Computed values

CsInSnBr4 in I4mm, tetragonal; DFT-r2SCAN; band gap Eg neglecting spin-orbit coupling (r2SCAN) 1.38 eV
In2GaAl2P5 in R3m; PET-MAD-S 1.6 (machine-learned potential); elastic modulus C44 34.70 GPa; νH 0.272; hardness (Vickers, empirical estimate) 5.893 GPa; longitudinal acoustic velocity (polycrystalline average) 5.765 km s⁻¹; polycrystalline transverse sound velocity 3.225 km s⁻¹; elastic Debye temperature θD 378.6 K
VPd in P4/nmm, tetragonal; PET-OMat-S (machine-learned potential); E_form -0.19 eV atom⁻¹
Nb3ReAu2 in P2/m, monoclinic; DFT-r2SCAN; bulk modulus K 195 GPa
BaNiN in Pnma, orthorhombic; DFT-r2SCAN; free-carrier plasma frequency 0.44 eV; √⟨v_F²⟩ 1.16 ×10⁵ m/s; ρ0λ product 406 ×10⁻¹⁶ Ω m²; lowest plasma frequency ωp 0.40 eV; largest intraband plasma frequency 0.52 eV; ρλ product along the best axis 279 ×10⁻¹⁶ Ω m²
face-centered cubic Ir, (311) facet, film thickness 3.5 Å; HSE03; vacuum work function 5.15 eV; vs lab value: Ir (Fm-3m): work function = 5.6 eV
TeO2 in P42/mnm; DFT-r2SCAN; shear modulus G 50 GPa; Young's modulus (Y) 135 GPa; vs lab value: TeO2 (P41212): Young's modulus = 45 GPa; TeO2 (paratellurite, P41212): shear modulus = 19 GPa (298 K, isotropic average)
Zr4CuPd3Al4 in P2/m; optB88-vdW (remark: doubtful: a missing or small moment may come from starting with too little spin, or none); magnetization M 0.00 μB/atom
Ti(11-20)/MoS2 monolayer; r2SCAN+rVV10 (remark: the sheet didn't stay whole); rigid work of separation 5.18 J/m^2; vertical distance between the monolayer and the surface 1.65 Å; WF of the contact 3.29 eV; vacuum level shift on adding the 2D layer 1.94 eV
ZrCuGa in P6_3/mmc, hexagonal; DFT-r2SCAN; Zr 4d partial density of states at the Fermi level per eV per Zr atom 0.42; Cu 3d partial density of states at the Fermi level per eV per Cu atom 0.059; Ga 4s partial density of states at the Fermi level per eV per Ga atom 0.005; Ga 4p partial density of states at the Fermi level per eV per Ga atom 0.094
MnZrTe3 in P2_1/m, monoclinic; r2SCAN+rVV10 (remark: may be too low, without LO-TO splitting); highest phonon frequency ω_max 206 cm-1
Sr4Bi2O9 in P2_1/c, monoclinic, Cr substitutional on Bi, on the 4e position, fractional coordinates 0.33, 0.51, 0.84; r2SCAN with HSE06 band edges (remark: further charges may be stable); ZPL position for hole capture by a center of charge 0 1.49 eV; dFC (hole capture, initial charge state 0) 0.58 eV; mean energy of the phonons coupled to hole capture by a centre of charge 0 69 meV; Huang–Rhys factor (lower bound) for hole capture in the 0 charge state 8.5; classical barrier height Eb for nonradiative h⁺ capture at q = 0 0.36 eV; emission peak energy for radiative hole capture in charge state 0 0.91 eV